{"formula": "MoLa₂O₆", "sg": "I4₁/acd, No. 142", "case": "vacant oxygen site (Va_O), site 16e, (x, y, z) = (0.24, 0, 0.25), μ limit with the lowest defect E_form", "xc": "r2SCAN with HSE06 band edges", "remark": "further charges may be stable", "formation energy with the Fermi level at midgap [eV]": -0.17}
{"formula": "SrSc₂Se₄O₁₂", "sg": "P1̄, No. 2", "case": "interstitial hydrogen atom (Hᵢ), at the allowed chemical potentials that minimize its formation energy", "xc": "r2SCAN with HSE06 band edges", "formation energy with the Fermi level at midgap [eV]": 1.18}
{"formula": "PdCuBiSe₃", "sg": "P2₁2₁2₁, No. 19", "case": "substitutional tin on the bismuth site (Sn_Bi), at the allowed chemical potentials that minimize its formation energy", "xc": "r2SCAN with HSE06 band edges", "formation energy with the Fermi level at midgap [eV]": 0.52}
{"formula": "Al₂CaTe₄", "sg": "P4/nbm, No. 125", "case": "substitutional lanthanum on the calcium site (La_Ca), at the allowed chemical potentials that minimize its formation energy", "xc": "r2SCAN+rVV10 with HSE06 band edges", "remark": "further charges may be stable", "formation energy with the Fermi level at midgap [eV]": -0.23}